DFT results

monoclinic C28H20F4N6 [P2_1/m]; r²SCAN+D3(BJ) (remark: doubtful: the cell isn't fully relaxed); unit cell volume (Z = 2) 1155 Å³
monoclinic TiAl2PbO6 [C2/c]; r²SCAN+rVV10; unit cell volume (40 atoms) 530.8 Å³
cubic BiCu [Fm-3m]; DFT-r2SCAN; unit cell volume 173.3 Å³; number of atoms in the cell 8
hexagonal IrBaO3 [P6_3mc]; DFT-r2SCAN; unit cell volume 148.9 Å³; number of formula units Z 2
orthorhombic In2CuNi2Pd [Cmmm]; PET-OMat-S (machine-learned potential); unit cell volume (Z = 2) 210.0 Å³
monoclinic CuPt2Pd5Sr2Si8 [C2]; DFT-r2SCAN; unit cell volume 641.9 Å³; number of atoms in the cell 36
orthorhombic Mn3P [Cmcm]; DFT-r2SCAN; unit cell volume 206.4 Å³; number of atoms in the cell 16
tetragonal AlAgO2 [I-42d]; DFT-HSE06; unit cell volume (Z = 4) 203.9 Å³; volume per atom 12.75 Å³